Cu₆SiZn (P6̄m2)
functional: DFT (r2SCAN)
average energy of a set of vacancies: 0.84 eV

BaBeF4 (Pnma)
functional: DFT (r2SCAN)
elastic modulus c44: 5.0 GPa
elastic modulus c55: 30.6 GPa
elastic modulus c66: 23.0 GPa